ScV7O19 in P6_3mc, No. 186
functional: DFT (r2SCAN)
total magnetic moment: 0.00 μB/formula unit

Nb3Al2C in P4_132, No. 213
functional: DFT (r2SCAN)
total spin moment per formula unit: 0.00 μB

PbMo2O5(SeO3)2 in P-1, No. 2
functional: hybrid DFT (HSE06)
net magnetic moment: 0.00 μB per formula unit

kagome-staircase Ni3V2O8
functional: LDA+U
net moment per formula unit: 6.00 μB

NdSBr in P4/nmm
functional: HSE06+SOC
remark: another spin order may be lower
magnetic moment: 2.94 μB per formula unit

LaNiPO in P4/nmm, No. 129
functional: DFT (r2SCAN)
magnetic moment: 0.00 μB per formula unit

FeNbCl6 in P-1
functional: r²SCAN+U
net moment: 3.00 μB per formula unit

MoWSb2 in P-3m1
functional: DFT (r2SCAN)
magnetic moment: 0.00 μB per formula unit

Zr2CoAs in P21/m
functional: DFT (r2SCAN)
total magnetic moment: 0.00 μB/formula unit

Ni9Al6Si10 in Imm2
functional: DFT (PBEsol)
magnetic moment: 0.00 μB per formula unit

MgAg4Bi2 in P4_2/mnm, No. 136
functional: r²SCAN+rVV10
magnetic moment: 0.00 μB per formula unit

MnTiO3 in R3c, No. 161
functional: r²SCAN+U
magnetic moment: 0.00 μB/formula unit

TlNiScF6 in P312, No. 149
functional: optB88-vdW
remark: another spin order may be lower
magnetic moment: 2.00 μB/formula unit

La3TiAl2O9 in P4/mmm
functional: WC
remark: another spin order may be lower
total magnetic moment per formula unit: 0.71 μB

CaY2Co2Si3O12 in I4_1/acd, No. 142
functional: r²SCAN+U
remark: the magnetic order is undecided
magnetic moment: 0.00 μB/formula unit

GdVO3 in P2_1/c, No. 14
functional: PBE+U
total magnetic moment: 0.00 μB per formula unit

VPd2Pt in P4/mmm, No. 123
functional: DFT (r2SCAN)
remark: other calculations of this phase find no net moment
magnetic moment: 1.36 μB/formula unit

LiTlCoS2 in I-4m2, No. 119
functional: DFT (r2SCAN)
net magnetic moment: 0.00 μB/formula unit

Ti5Si2Sb2 in Cmce, No. 64
functional: r²SCAN+rVV10
net magnetic moment: 0.00 μB per formula unit

Pd5Ni2Sb in I4/mmm, No. 139
functional: vdW-DF-cx
remark: other calculations of this phase find no net moment
net moment: 1.30 μB per formula unit

CuZn2O3 in I-4m2, No. 119
functional: DFT (PBEsol)
remark: another spin order may be lower
total magnetic moment: 0.89 μB per formula unit

Fe2W2O9 in R-3c, No. 167
functional: r²SCAN+U
net magnetic moment: 0.00 μB per formula unit

Li3FeNi4O8 in C2/m
functional: PBE+U
remark: another spin order may be lower
total spin moment: 11.01 μB/formula unit

CsSn2I4Br in I4/mcm
functional: r²SCAN+rVV10
magnetic moment: 0.00 μB per formula unit